DFT results

Compound, Symmetry, Functional, E_form [eV per atom]
A-site-ordered perovskite TmCu3Fe4O12, "Im-3, No. 204", r²SCAN, -1.6
Li5Ta6Se12, "P31m, No. 157", r²SCAN, -1.1
Nb5MoSnTe, "Pmm2, No. 25", r²SCAN+rVV10, -0.3
ordered Sn0.375Ge0.25Si0.375, "P3m1, No. 156", MACE-MPA-0 (machine-learned potential), 0.1
LiMnN, "Pmn21, No. 31", LDA, -0.7
o-MAX TiMo2AlC2, -, r²SCAN, -0.6
ordered Ta0.5Nb0.5W, "P2/m, No. 10", SG4, -0.1
DyNi4B, P6/mmm, r²SCAN, -0.5
Co5NiPt3, "P31m, No. 157", HSE, -0.3
Mo3Rh, Pm-3n, GGA-PBEsol, 0.0
CsGaTe2, "C2/c, No. 15", r²SCANh, -0.9
La2Ru2GaSn, "Cm, No. 8", r²SCAN, -0.6